NiOBr [P4/nmm]
functional: HSE06
maximum absolute site-projected moment within Ni spheres: 1.62 μ_B
maximum absolute site-projected moment within O spheres: 0.12 μ_B

monoclinic Na₃InCr₂O₆ [C2/m]
functional: HSE06
maximum absolute site-projected moment within Cr spheres: 2.52 μ_B

monoclinic PdGeSbO₆ [C2/c]
functional: HSE06
maximum absolute site-projected moment within Pd spheres: 0.64 μ_B

monoclinic KAgCoCl₅ [C2/c]
functional: HSE06
maximum absolute site-projected moment within Co spheres: 2.59 μ_B
maximum absolute site-projected moment within Ag spheres: 0.36 μ_B
maximum absolute site-projected moment within Cl spheres: 0.13 μ_B

BaCoF5 [C2/m]
functional: HSE06
maximum absolute site-projected moment within Co spheres: 3.14 μ_B
maximum absolute site-projected moment within F spheres: 0.15 μ_B

tetragonal YRhBi₂ [I4/mmm]
functional: HSE06
maximum absolute site-projected moment within Rh spheres: 0.61 μ_B

orthorhombic CuAu₃F₉ [C222₁]
functional: HSE06
maximum absolute site-projected moment within Cu spheres: 0.83 μ_B

monoclinic K₃Na₃FeCl₈ [C2/m]
functional: HSE06
maximum absolute site-projected moment within Fe spheres: 3.65 μ_B

trigonal MgMn₆Nb₄O₁₈ [P3]
functional: HSE06
maximum absolute site-projected moment within Mn spheres: 4.22 μ_B

orthorhombic Ce₃YN₄ [Cmmm]
functional: HSE06
maximum absolute site-projected moment within Ce spheres: 0.89 μ_B

monoclinic Na₂CuCl₄ [C2/m]
functional: HSE06
maximum absolute site-projected moment within Cu spheres: 0.67 μ_B

monoclinic NiPt₂O₂(AsO₄) [C2/c]
functional: HSE06
maximum absolute site-projected moment within Ni spheres: 1.65 μ_B
maximum absolute site-projected moment within O spheres: 0.15 μ_B